{"compound": "hexagonal Sc10Si3Sb3", "space_group": "#189", "method": "r2SCAN", "g(E_F) [per eV per atom]": 0.67}
{"compound": "rhombohedral ZrInSeS", "space_group": "#160", "method": "r2SCAN", "g(E_F) [per eV per atom]": 0.51}
{"compound": "B2 CdLu", "method": "r2SCAN", "g(E_F) [per eV per atom]": 0.60}
{"compound": "inverse perovskite InNd3N", "method": "r2SCAN", "g(E_F) [per eV per atom]": 0.36}
{"compound": "orthorhombic AlAu6Ti5", "space_group": "#71", "method": "r2SCAN", "g(E_F) [per eV per atom]": 0.57}
{"compound": "triclinic Ir7RhCr4", "space_group": "#2", "method": "r2SCAN", "g(E_F) [per eV per atom]": 0.77}
{"compound": "Zr3Ti2Ni3", "space_group": "P63/mcm", "method": "r2SCAN", "g(E_F) [per eV per atom]": 1.02}
{"compound": "CaMg3Zn8", "space_group": "R3m", "method": "r2SCAN", "g(E_F) [per eV per atom]": 0.25}
{"compound": "hexagonal Hf4C2BiSb", "space_group": "#187", "method": "r2SCAN", "g(E_F) [per eV per atom]": 0.39}
{"compound": "ThCr2Si2-type Ni2SmAs2", "method": "r2SCAN", "g(E_F) [per eV per atom]": 0.35}
{"compound": "orthorhombic ZnLa6Si2", "space_group": "#71", "method": "r2SCAN", "g(E_F) [per eV per atom]": 0.79}
{"compound": "BaNiAs", "space_group": "P213", "method": "r2SCAN", "g(E_F) [per eV per atom]": 0.45}
{"compound": "tetragonal PdO", "space_group": "#131", "method": "r2SCAN", "g(E_F) [per eV per atom]": 0.19}
{"compound": "tetragonal AuSr2Ge", "space_group": "#123", "method": "r2SCAN", "g(E_F) [per eV per atom]": 0.47}
{"compound": "monoclinic Pt5Pd5Zr2", "space_group": "#12", "method": "r2SCAN", "g(E_F) [per eV per atom]": 0.58}
{"compound": "monoclinic MoTaTi", "space_group": "#8", "method": "r2SCAN", "g(E_F) [per eV per atom]": 1.13}
{"compound": "ScAuIn", "space_group": "P-62c", "method": "r2SCAN", "g(E_F) [per eV per atom]": 0.28}
{"compound": "anti-ThCr2Si2-type Ce2BiO2", "space_group": "I4/mmm", "method": "r2SCAN", "g(E_F) [per eV per atom]": 1.02}
{"compound": "tetragonal Tl3HgNa4", "space_group": "#115", "method": "r2SCAN", "g(E_F) [per eV per atom]": 0.23}
{"compound": "monoclinic Zr2Te3", "space_group": "#11", "method": "r²SCAN+rVV10", "g(E_F) [per eV per atom]": 0.21}
{"compound": "RuPdAl2", "space_group": "Fm-3m", "method": "r2SCAN", "g(E_F) [per eV per atom]": 0.36}
{"compound": "orthorhombic PdNi5", "space_group": "#65", "method": "r2SCAN", "g(E_F) [per eV per atom]": 1.23}
{"compound": "Sc3Cu3Ge2Si", "space_group": "P-62m", "method": "r2SCAN", "g(E_F) [per eV per atom]": 0.15}
{"compound": "orthorhombic AgPd2Y6", "space_group": "#71", "method": "r2SCAN", "g(E_F) [per eV per atom]": 0.95}
{"compound": "monoclinic NiCo3P4", "space_group": "#6", "method": "r2SCAN", "g(E_F) [per eV per atom]": 0.47}
{"compound": "Mg5AlSn4", "space_group": "P4/mmm", "method": "r2SCAN", "g(E_F) [per eV per atom]": 0.36}
{"compound": "RbAg2(CO3)2", "space_group": "P-1", "method": "r2SCAN", "g(E_F) [per eV per atom]": 0.21}
{"compound": "Sc2Rh12P7", "space_group": "P-6", "method": "r2SCAN", "g(E_F) [per eV per atom]": 0.59}
{"compound": "orthorhombic ordered MnNiGe0.5Si0.5", "space_group": "#26", "method": "r2SCAN", "g(E_F) [per eV per atom]": 0.33}
{"compound": "orthorhombic Bi2GaCa2", "space_group": "#36", "method": "r²SCAN+rVV10", "g(E_F) [per eV per atom]": 0.14}
{"compound": "LuAgSn", "space_group": "P-62m", "method": "r2SCAN", "g(E_F) [per eV per atom]": 0.13}
{"compound": "rhombohedral MnIO2", "space_group": "#166", "method": "r²SCAN+U", "g(E_F) [per eV per atom]": 0.27}